Simulation summary

compound & symmetry & system & method & volume per atom [Å^3/atom] \\
\hline
HfNiGe$_{2}$ & Pmn2$_{1}$ & under biaxial strain of -3% in the (100) plane & PET-OMAD-S (machine-learned potential) & 15.1 \\
CaPd$_{2}$Ge & Cmcm & - & DFT (r2SCAN) & 18.7 \\
In5GaP4Sb2 & Pm & - & BEEF-vdW & 29.0 \\
La$_{8}$CoGa$_{2}$ & C2/m & - & DFT (r2SCAN) & 29.9 \\